DFT results

1. Li2CuO2 (space group Immm), start: r²SCAN: G0W0@r2SCAN band gap by G0W0 from r2SCAN 3.13 eV, least direct gap within one spin by G0W0 from r2SCAN 3.58 eV, splitting of the conduction edge between the spins by G0W0 from r2SCAN 0.00 eV, splitting of the valence edge between the spins by G0W0 from r2SCAN 0.00 eV